Computed values

compound	space group	theory	result
Cs<sub>2</sub>AgAs	Cmcm	HSE06	lattice parameter along the a axis 11.20 angstrom; unit-cell parameter b 8.257 angstrom; lattice parameter c 6.527 angstrom; density 4.937 g/cm^3; nearest-neighbor distance averaged over all atoms 3.163 angstrom; average distance from Ag to its 2 nearest neighbors 2.549 angstrom
ZrIn<sub>3</sub>	I4/mmm	r2SCAN	lattice parameter along the a axis 4.327 angstrom; lattice parameter c 19.08 angstrom; density 8.102 g/cm^3; nearest-neighbor distance averaged over all atoms 3.060 angstrom; average distance from Zr to its 12 nearest neighbors 3.167 angstrom